Calculated properties

## Cs2LiSbBr6 in Fm-3m
r²SCAN+rVV10 results
energy above the convex hull: 8 meV/atom
atomisation energy per atom: 2.98 eV per atom
mass density: 4.38 g/cm³
heat of formation with spin-orbit effects included: -1.483 eV per atom

## Sb2O3 in Cmcm
HSE06@PBE results
computed Eg^dir: 2.415 eV
expt.: Sb2O3 (orthorhombic, Pccn): optical gap = 3.3 eV

## SrLa2YFe in P4/mmm
r²SCAN results
formation energy from the elements: 0.18 eV per atom

## Na5Hf2F13 in C2/m
r²SCAN with HSE06 band edges results
remark: only lower bounds
n-type doping limit (E_CBM − EF): 1.08 eV

## La8Ga2Ge in C2/m
r²SCAN results
DOS at the Fermi level: 0.93 per eV per atom

## MgCdSe2 in P3m1, In-for-Cd substitution
DD-RSH-CAM results
remark: further charges may be stable
transition level ε(+1/0) measured from the VBM: 3.05 eV
transition level ε(+1/0) measured down from the CBM: 0.04 eV

## La8CoNiRh2 in Cmmm
r²SCAN results
electric field gradient Vzz at Co: -8.00 ×10²¹ V/m²
EFG asymmetry parameter η at the Co site: 0.23
magnitude of CQ(Co): 81.3 MHz
highest pure quadrupole resonance frequency of cobalt: 17.3 MHz
electric field gradient Vzz at Ni: -6.48 ×10²¹ V/m²
EFG asymmetry parameter η at the Ni site: 0.60

## NbPd5P in P4/mmm
r²SCAN results
B0: 191 GPa

## CuAu-ordered Ga2SbAs, As antisite on the Ga site
r²SCAN+rVV10 with HSE06 band edges results
remark: further charges may be stable
no. of unpaired electrons for defect charge +1: 1
no. of unpaired electrons for defect charge 0: 0.00

## SrPt4As6 in C2/c
r²SCAN + SOC results
remark: The undoped crystal's own electrons and holes change the coefficient by 10 μV/K or more up to 10¹⁹ per cm³ at 600 K and up to 10²⁰ at 900 K, and the second set's often at heavier doping and lower temperature too. Those values, of which some even have their sign reversed, hang on the gap, and on giving electrons and holes the same relaxation time. r2SCAN usually makes a gap too narrow. HSE06 gives these bands a gap of 0.49 eV
Seebeck coefficient α at 300 K without doping: -119 μV/K
Seebeck coefficient α at 600 K without doping: -60 μV/K
Seebeck coefficient α at 900 K without doping: -62 μV/K

## TaNbO5 in Cc, at a temperature of 600 K
r²SCAN results
50% thermal conductivity accumulation frequency at 100 nm grain size: 77 cm⁻¹
90% thermal conductivity accumulation frequency at 100 nm grain size: 336 cm⁻¹

## Fe2Pd6Pt in P21/c
r²SCAN results
ħω_p: 3.61 eV
Fermi velocity vF (rms): 3.60 ×10⁵ m/s
ρ0 × λ: 18.0 ×10⁻¹⁶ Ω m²
lowest plasma frequency ωp: 3.16 eV
max. plasma freq.: 4.22 eV
ρ0λ along the best axis: 14.0 ×10⁻¹⁶ Ω m²

## VGe2 in contact with SiGe (001)
r²SCAN with HSE06 band edges results
n-type Schottky barrier height: 0.69 eV
p-type Schottky barrier height: 0.35 eV

## LaYPdAg in Amm2
r²SCAN results
average QTAIM charge of La: 1.35 e
average QTAIM charge of Y: 1.61 e
average QTAIM charge of Pd: -1.61 e
average QTAIM charge of Ag: -1.35 e

## Ga4SiO8 in C2/m, biaxially strained by +3% in the (001) plane
r²SCAN+D4 results
one-third of the trace of the high-frequency dielectric tensor: 3.545
static refractive index n(0) averaged over directions: 1.883

## 1T-silicon ditelluride in P-3m1, at a temperature of 300 K
r²SCAN+rVV10 results
median phonon mean free path for heat conduction: 29 nm
median velocity of the phonons responsible for heat conduction: 2.0 km s⁻¹
thermal-conductivity-weighted median phonon lifetime: 13 ps